Computed values

When CaFeO(AsO4) (P212121) is calculated with r²SCAN+U, the elastic constant (C11) is 183 GPa, the elastic constant (C12) is 41.7 GPa, the elastic constant (C13) is 62.6 GPa, the elastic constant (C22) is 92.2 GPa, the elastic constant (C23) is 40.9 GPa and the elastic constant (C33) is 196 GPa.
When KNO3 phase IV is calculated with r2SCAN, the elastic constant (C11) is 32.9 GPa, the elastic constant (C12) is 11.0 GPa, the elastic constant (C13) is 14.2 GPa, the elastic constant (C22) is 54.8 GPa, the elastic constant (C23) is 12.8 GPa and the elastic constant (C33) is 42.6 GPa.
We ran r²SCAN+U on MnFeF5 (C2/c) and found that its elastic constant (C44) is 15.9 GPa, its elastic constant (C55) is 61.1 GPa, its elastic constant (C66) is 14.7 GPa, its elastic constant (C15) is 56.3 GPa, its elastic constant (C25) is -21.6 GPa and its elastic constant (C35) is -15.7 GPa.
We ran r2SCAN on pyrite-type MnS2 and found that its elastic constant (C11) is 122 GPa, its elastic constant (C12) is 38.0 GPa and its elastic constant (C44) is 37.6 GPa.
When VNi3Rh (Cm, no. 8) is calculated with r2SCAN, the elastic constant (C44) is 146 GPa, the elastic constant (C55) is 90.5 GPa, the elastic constant (C66) is 138 GPa, the elastic constant (C15) is 29.3 GPa, the elastic constant (C25) is -2.6 GPa and the elastic constant (C35) is -33.4 GPa.
When chalcopyrite LiAlTe2 is calculated with r²SCAN+rVV10, the elastic constant (C11) is 44.8 GPa, the elastic constant (C12) is 20.9 GPa, the elastic constant (C13) is 28.1 GPa, the elastic constant (C33) is 44.0 GPa, the elastic constant (C44) is 22.0 GPa and the elastic constant (C66) is 15.5 GPa.
We ran r2SCAN on HfPd6Ge (Cmmm, no. 65) and found that its elastic constant (C11) is 226 GPa, its elastic constant (C12) is 161 GPa, its elastic constant (C13) is 175 GPa, its elastic constant (C22) is 236 GPa, its elastic constant (C23) is 115 GPa and its elastic constant (C33) is 249 GPa.
When C6H5O7PSSn2 (P-1, no. 2) is calculated with r²SCAN+rVV10, the elastic constant (C44) is 19.9 GPa, the elastic constant (C55) is 16.2 GPa, the elastic constant (C66) is 7.4 GPa, the elastic constant (C14) is -5.8 GPa, the elastic constant (C15) is -9.9 GPa and the elastic constant (C16) is -3.0 GPa.
We ran r2SCAN on Sc4PdGa3 (Pmm2) and found that its elastic constant (C11) is 103 GPa, its elastic constant (C12) is 79.8 GPa, its elastic constant (C13) is 57.9 GPa, its elastic constant (C22) is 147 GPa, its elastic constant (C23) is 57.1 GPa and its elastic constant (C33) is 174 GPa.
When CuMnZrS4 (Imma) is calculated with r2SCAN, the elastic constant (C44) is 42.1 GPa, the elastic constant (C55) is 37.1 GPa and the elastic constant (C66) is 17.1 GPa.
When Ca2Sb2S5 (P21/c) is calculated with r²SCAN+rVV10, the elastic constant (C11) is 79.6 GPa, the elastic constant (C12) is 17.4 GPa, the elastic constant (C13) is 21.8 GPa, the elastic constant (C22) is 84.7 GPa, the elastic constant (C23) is 15.4 GPa and the elastic constant (C33) is 74.2 GPa.
When Pt5In (Cmmm, no. 65) is calculated with r2SCAN, the elastic constant (C44) is 90.4 GPa, the elastic constant (C55) is 79.6 GPa and the elastic constant (C66) is 58.8 GPa.
When PtIr2Te6 (C2/m, no. 12) is calculated with r²SCAN+rVV10, the elastic constant (C44) is 24.7 GPa, the elastic constant (C55) is 56.3 GPa, the elastic constant (C66) is 38.4 GPa, the elastic constant (C15) is -13.9 GPa, the elastic constant (C25) is 2.0 GPa and the elastic constant (C35) is -14.6 GPa.
When BaLaMnNbO6 (P1, no. 1) is calculated with r²SCAN+U, the elastic constant (C44) is 55.0 GPa, the elastic constant (C55) is 61.6 GPa, the elastic constant (C66) is 65.9 GPa, the elastic constant (C14) is -6.2 GPa, the elastic constant (C15) is 1.7 GPa and the elastic constant (C16) is 10.7 GPa.
When MnPd6Sb2 (C2/m) is calculated with r2SCAN, the elastic constant (C46) is 3.7 GPa.
When InGaS3 (P6_1, no. 169) is calculated with r2SCAN, the elastic constant (C11) is 51.1 GPa, the elastic constant (C12) is 22.2 GPa, the elastic constant (C13) is 19.6 GPa, the elastic constant (C33) is 66.3 GPa and the elastic constant (C44) is 23.1 GPa.